Computed values

| Crystal | Space group | System | Theory | Remark | Result |
|---|---|---|---|---|---|
| wolframite-type ScNbO4 | P2/c | Nb vacancy | r2SCAN with HSE06 band edges | further charges may be stable | zero-phonon transition energy for hole capture by the q = -2 defect 2.59 eV; mean phonon energy Eph for capture of a hole by the -2 charge state 21 meV |
| beta-silver metavanadate | Cm, No. 8 | Si_V, site 2a at 0.87 0 0.3 | r2SCAN with HSE06 band edges | - | ZPL position for electron capture by a center of charge 0 2.04 eV; reorganization energy for electron capture by the q = 0 defect 0.44 eV; mean phonon energy ħω for electron capture at q = 0 63 meV; classical NMP barrier (e⁻ capture, initial charge state 0) 1.47 eV; luminescence peak if a centre of charge 0 captures an electron radiatively 1.60 eV; luminescence band width at room temperature for capture of an electron by the defect with charge 0 0.43 eV |
| Zn2TeSe | R3m | interstitial H | r2SCAN+rVV10 with HSE06 band edges | - | ZPL position for electron capture by a center of charge 0 1.20 eV; reorganization energy for electron capture by the q = 0 defect 0.50 eV; mean phonon energy ħω for electron capture at q = 0 45 meV; lower limit on the Huang–Rhys factor for electron capture by a center of charge 0 11.0; classical NMP barrier (e⁻ capture, initial charge state 0) 0.24 eV; luminescence peak if a centre of charge 0 captures an electron radiatively 0.70 eV |
| β-PbO | Pbcm | interstitial Pb | r2SCAN+rVV10 with HSE06 band edges | further charges may be stable | zero-phonon transition energy for hole capture by the q = +1 defect 2.05 eV; relaxation energy for hole capture in charge state +1 0.50 eV; PL peak position for radiative hole capture by the +1 charge state 1.55 eV; 300 K emission peak width (FWHM) for capture of a VBM hole by the +1 charge state 0.40 eV |